Simulation summary

PBEsol+DMFT run on Co2 Ge3 Zr1 (I4/mmm, tetragonal), -3% (001) biaxial strain finished: largest lasting moment of a d shell in the paramagnet = 0.132 μB, largest instantaneous moment of a d shell = 1.403 μB, mass enhancement of the quasiparticles = 1.183
DFT-r2SCAN run on Ca8 N4 Se1 (F-43m, cubic) finished: energy above hull = 82 meV/atom, cohesive energy = 4.02 eV/atom, density = 2.53 g/cm³